1. intermetallic Zr₃Pd₃In₂Al (Amm2, #38): r²SCAN (remark: metallic, and in good metals electrons carry most of the heat) bulk over shear modulus 2.30, longitudinal sound speed 5.08 km/s, transverse sound speed 2.66 km/s, mean sound speed 2.98 km/s, Debye temperature 333 K, minimum lattice thermal conductivity 0.82 W/(m K)
2. KHoBeF₆ (potassium holmium beryllium fluoride) (P2₁/m, #11): r²SCAN bulk over shear modulus 1.86, longitudinal sound speed 4.50 km/s, transverse sound speed 2.52 km/s, mean sound speed 2.80 km/s, Debye temperature 356 K, minimum lattice thermal conductivity 0.96 W/(m K)
3. C4H18Cl6Hg3N2O2S2 (P-1): r²SCAN+rVV10 bulk over shear modulus 2.58, longitudinal sound speed 3.22 km/s, transverse sound speed 1.63 km/s, mean sound speed 1.82 km/s, Debye temperature 234 K, minimum lattice thermal conductivity 0.67 W/(m K)
4. α-PbCl2-type MnF₂: r²SCAN+U bulk over shear modulus 2.88, longitudinal sound speed 5.09 km/s, transverse sound speed 2.48 km/s, mean sound speed 2.78 km/s, Debye temperature 375 K, minimum lattice thermal conductivity 1.1 W/(m K) [experiment: MnF2 (rutile, P42/mnm): longitudinal speed of sound 5.779 km/s (300 K, Hill average of single-crystal constants, pulse ultrasonic), transverse speed of sound 2.804 km/s (298 K, isotropic Hill average from single-crystal elastic constants, resonance), Debye temperature 397.5 K (298 K, from elastic constants, from Hill average sound velocities at room temperature, ultrasonic pulse)]
5. intermetallic Ba₂PtZn₂ (C2/m, #12): r²SCAN (remark: metallic, and in good metals electrons carry most of the heat) bulk over shear modulus 2.37, longitudinal sound speed 2.71 km/s, transverse sound speed 1.41 km/s, mean sound speed 1.57 km/s, Debye temperature 151 K, minimum lattice thermal conductivity 0.32 W/(m K)
6. Ba₃Sr₃As₄P₂ (P6̄2m, #189): r²SCAN+rVV10 bulk over shear modulus 1.95, longitudinal sound speed 4.00 km/s, transverse sound speed 2.21 km/s, mean sound speed 2.46 km/s, Debye temperature 230 K, minimum lattice thermal conductivity 0.46 W/(m K)
7. BaFe₂(SeO₃)₄ (P2/c, #13): r²SCAN+U bulk over shear modulus 2.09, longitudinal sound speed 4.44 km/s, transverse sound speed 2.40 km/s, mean sound speed 2.68 km/s, Debye temperature 324 K, minimum lattice thermal conductivity 0.85 W/(m K)
8. Ba2ScSbO6 (Fm-3m): r²SCAN bulk over shear modulus 1.53, longitudinal sound speed 6.70 km/s, transverse sound speed 3.96 km/s, mean sound speed 4.39 km/s, Debye temperature 543 K, minimum lattice thermal conductivity 1.4 W/(m K)
9. ordered La₂Sn₀.₅Ge₀.₅ (P2₁/m, #11): r²SCAN (remark: metallic, and in good metals electrons carry most of the heat) bulk over shear modulus 2.13, longitudinal sound speed 3.37 km/s, transverse sound speed 1.81 km/s, mean sound speed 2.02 km/s, Debye temperature 190 K, minimum lattice thermal conductivity 0.39 W/(m K)
10. intermetallic MnAu₃ (Pmmn, #59): r²SCAN (remark: metallic, and in good metals electrons carry most of the heat) bulk over shear modulus 4.38, longitudinal sound speed 3.35 km/s, transverse sound speed 1.40 km/s, mean sound speed 1.59 km/s, Debye temperature 184 K, minimum lattice thermal conductivity 0.52 W/(m K)
11. intermetallic Sc₄IrCu₂In (R3̄m, #166): r²SCAN (remark: metallic, and in good metals electrons carry most of the heat) bulk over shear modulus 2.41, longitudinal sound speed 4.79 km/s, transverse sound speed 2.47 km/s, mean sound speed 2.77 km/s, Debye temperature 313 K, minimum lattice thermal conductivity 0.78 W/(m K)
12. Sr2In2Ge3 (C2/m): r²SCAN (remark: metallic, and in good metals electrons carry most of the heat) bulk over shear modulus 1.66, longitudinal sound speed 3.88 km/s, transverse sound speed 2.24 km/s, mean sound speed 2.49 km/s, Debye temperature 245 K, minimum lattice thermal conductivity 0.51 W/(m K)